Calculated properties

With r2SCAN meta-GGA, we obtain for PdMgNaCl₆ (C2/c, No. 15) a site moments (Pd) of 0.55 μB.
With r2SCAN meta-GGA, we obtain for CoFe₃ (P4/nmm, No. 129) a site moments (Co) of 1.92 μB.
With r2SCAN meta-GGA, we obtain for Ir₃Rh₃Cr₂ (P6̄m2, No. 187) a site moments (Rh) of -0.22 μB and a site moments (Ir) of -0.18 μB.
With r²SCAN+U+rVV10, we obtain for VSrRbCl₆ (P312, No. 149) a site moments (V) of 1.76 μB.
With r2SCAN meta-GGA, we obtain for NiMg (Pm3̄m, No. 221) a site moments (Ni) of 0.26 μB.
With r2SCAN meta-GGA, we obtain for CoMn₃ (P4/mmm, No. 123) a site moments (Co) of 1.56 μB.
Calculations on quadruple perovskite CaCu3Mn4O12 (Im-3) with r2SCAN meta-GGA yield a site moments (Cu) of -0.60 μB and a site moments (Mn) of 2.42 μB.
With r2SCAN meta-GGA, we obtain for YZr3Co8 (R3m) a site moments (Y) of -0.25 μB.
With r²SCAN+rVV10, we obtain for PaSiBr (R-3m) a site moments (Pa) of 0.82 μB.
With r2SCAN meta-GGA, we obtain for Rh₆Ni₅V (Immm, No. 71) a site moments (V) of -0.77 μB.
Calculations on La2MgRhO6 (P-1) with r2SCAN meta-GGA yield a site moments (Rh) of 0.51 μB.
With r2SCAN meta-GGA, we obtain for Fe4Rh3Pt (Pmma) a site moments (Pt) of 0.48 μB.
With r2SCAN meta-GGA, we obtain for Sn₃Ti₁₂Sb (Pmmm, No. 47) a site moments (Sb) of -0.05 μB.
With r²SCAN+rVV10, we obtain for UPaSrS₆ (P3̄1c, No. 163) a site moments (U) of 1.17 μB and a site moments (S) of -0.04 μB.
Calculations on Mn₆TiGe₆ (P6/mmm, No. 191) with r2SCAN meta-GGA yield a site moments (Ti) of -0.52 μB and a site moments (Mn) of 2.43 μB.
With r²SCAN+rVV10, we obtain for Na2MnTe3 (C2/m) a site moments (Mn) of 3.71 μB.
With r2SCAN meta-GGA, we obtain for RhCu₂K₃Cl₉ (P3̄m1, No. 164) a site moments (Cu) of 0.34 μB.
Calculations on AlAgTi (Imma, No. 74) with r2SCAN meta-GGA yield a site moments (Ti) of 1.12 μB and a site moments (Ag) of 0.04 μB.
Calculations on CoThGe (Cmcm, No. 63) with r2SCAN meta-GGA yield a site moments (Th) of -0.10 μB, a site moments (Co) of 0.98 μB and a site moments (Ge) of 0.04 μB.
Calculations on Ba2La3NpN6 (C2/m) with r2SCAN meta-GGA yield a site moments (Np) of 1.39 μB.
Calculations on Co₆Ti₅Sc (Immm, No. 71) with r2SCAN meta-GGA yield a site moments (Sc) of -0.22 μB.
With r2SCAN meta-GGA, we obtain for MnTi₂Si₂ (P4/mbm, No. 127) a site moments (Ti) of -0.36 μB and a site moments (Mn) of 3.14 μB.
Calculations on FeUB₄ (Pbam, No. 55) with r2SCAN meta-GGA yield a site moments (U) of 1.28 μB and a site moments (Fe) of 1.35 μB.
With r2SCAN meta-GGA, we obtain for GdH₃S₃O₁₂ (P6₃, No. 173) a site moments (Gd) of 6.90 μB.